DFT results

| formula | space group | method | remark | result |
|---|---|---|---|---|
| FeAuGa2 | Pmma | HISS | doubtful: the run may have ended in a false, metastable or unconverged electronic or spin state; another spin order may be lower | magnetic moment 2.03 μB/formula unit |
| K2MgB7P9 | P1 | r2SCAN+rVV10 | - | magnetic moment per formula unit 0.00 μB |
| Nb2Ti5Zr | Fmm2 | r2SCAN meta-GGA | - | total spin moment per formula unit 0.00 μB |
| MnY2Be2O7 | P-42_1m | PBE+U | another spin order may be lower | net magnetisation 3.0 μB per formula unit |
| FeMg3B8 | Cmmm | DFT (PBE) | another spin order may be lower | magnetic moment 1.37 μB/formula unit |
| RhSeCl | R3m | r2SCAN+rVV10 | - | magnetic moment 0.00 μB/formula unit |
| Ca2RuGe2 | C2/m | r2SCAN meta-GGA | - | total spin moment 0.00 μB/formula unit |
| NiNbSi2 | P4/nmm | r2SCAN meta-GGA | other calculations of this phase find no net moment | total magnetic moment 0.57 μB per formula unit |
| PbGa3ZnNi4 | P4/nmm | DFT (PBEsol) | - | net magnetic moment 0.00 μB/formula unit |
| AlFeO4 | I4_1md | HSE12s | - | magnetic moment 0.00 μB per formula unit |
| FeOTe | Pmma | r2SCAN+rVV10 | - | magnetic moment 0.00 μB per formula unit |
| spinel MnFe2O4 | Fd-3m | revPBE+D3 | D3 may have made this false | net magnetic moment 5.00 μB per formula unit |
| TeOF2 | P4_1 | r2SCAN meta-GGA | - | magnetic moment 0.00 μB per formula unit |
| Ba4Sr4Bi3SbTe2 | C2 | r2SCAN+rVV10 | - | net magnetisation 0.00 μB per formula unit |
| U3N4S | R-3m | HSE06 hybrid DFT | - | net magnetisation 4.0 μB per formula unit |
| Fe24Ti4Hf | I-43m | DFT (PBE) | another spin order may be lower | magnetic moment per formula unit 45.09 μB |